| crystal | space group | theory | mean free path of electrons at 300 K in r2SCAN [nm] |
|---|---|---|---|
| ScTiNbB$_{6}$ | P6$_{3}$/mmc | phonons alone in r2SCAN, at 300 K | 30.4 |
| CaCo2Si2 | I4/mmm | phonons alone in r2SCAN, at 300 K | 14.7 |
| HfZr$_{4}$C$_{5}$ | R-3m | phonons alone in r2SCAN, at 300 K | 20.8 |